DFT results

The (110) surface of HfTi4C5 [C2/m] (8.8 Å film) was studied in r²SCAN, where its surface energy equals 3.70 J/m².
Within r²SCAN, ZrVF6 [Fm-3m] is found to have a net magnetic moment of 0.00 μB per atom.
Within r2SCAN+rVV10 with HSE06 band edges, P63/mmc SrCuAs(11-20) on I4/mmm Rb2HgO2(110), fit 2 is found to have a valence offset (film less substrate) of 3.01 eV and a conduction offset (film less substrate) of 0.144 eV.
ordered SrMg0.5Zn0.5Bi2 [I-4m2, No. 119] was studied in r2SCAN+rVV10, where its interband ε2 (3 eV) equals 18 and its interband ε2 (5 eV) equals 7.9.
YPd3 (100) grown on MoSi2 (001) was studied in r2SCAN+rVV10, where its work of separation equals 4.23 J/m², its shortest distance across equals 2.25 Å and its contact potential equals 0.196 eV.
Li_{Mg} in SrMg2As2 [P-3m1, No. 164] (optimal growth conditions for forming the defect) was studied in r2SCAN+rVV10 with HSE06 band edges, where its formation energy with Fermi level at valence band top (charge 0) equals 0.88 eV and its formation energy with Fermi level at valence band top (charge -1) equals 0.93 eV.
V2Cu3Ni3 [Pmmm, No. 47] (ε_[010] = +2.4%, uniaxial) was studied in PBEsol+DMFT, where its largest lasting moment of a d shell in the paramagnet equals 2.062 μB and its largest instantaneous moment of a d shell equals 2.639 μB.
Sr3Fe2GaO9 [P-3m1, No. 164] was studied in r2SCAN+U, where its elastic constant (C11) equals 280 GPa, its elastic constant (C12) equals 92.2 GPa, its elastic constant (C13) equals 85.4 GPa, its elastic constant (C33) equals 291 GPa, its elastic constant (C44) equals 90.6 GPa and its elastic constant (C14) equals 10.8 GPa.
Within r2SCAN+rVV10, Y5Pb3 [P63/mcm, No. 193] is found to have a bulk modulus of 65 GPa.
Within r²SCAN, the (V_{N}–B_{Ga}) defect complex in GaN is found to have a transition level above valence band (+3/+1) of 0.16 eV.
Mn2Ge [P-62m, No. 189] was studied in r²SCAN, where its nearest neighbours (Mn–Ge) equals 2.42 Å.
Within r²SCAN, Co2NiZn8 [Immm, No. 71] is found to have a field gradient Vzz (Co) of 3.64 ×10²¹ V/m², a field gradient's asymmetry (Co) of 0.11, a quadrupole coupling size (Co) of 37.0 MHz, a highest NQR line (Co) of 7.92 MHz, a field gradient Vzz (Ni) of 2.15 ×10²¹ V/m² and a field gradient's asymmetry (Ni) of 0.15.
A (310)-oriented surface of K3Bi2I6Br3 [P21/c, No. 14] was studied in r2SCAN+rVV10, where its surface energy equals 0.21 J/m².
Negative charge carriers (e⁻) in PtAsP [P213, No. 198] was studied in r2SCAN+SOC (remark: The undoped crystal's own electrons and holes change the coefficient by 10 μV/K or more up to 10¹⁹ per cm³ at 900 K, and the second set's often at heavier doping and lower temperature too. Those values hang on the gap, and on giving electrons and holes the same relaxation time. r2SCAN usually makes a gap too narrow. HSE06 gives these bands a gap of 1.10 eV), where its highest power factor over relaxation time (with a coefficient of at least 100 microvolt per K, 300 K) equals 6.9 ×10¹⁰ W/(m K² s).
Within r²SCAN, La3Mg7Ge4 [C2/m, No. 12] is found to have a mean Bader charge (La) of 1.23 e, a mean Bader charge (Mg) of 1.04 e and a mean Bader charge (Ge) of -2.74 e.
Within r2SCAN with HSE06 band edges, La_{Sr} in Sr2V2O7 [C2/m, No. 12] (optimal growth conditions for forming the defect) is found to have a formation energy with Fermi level in mid gap of 0.14 eV.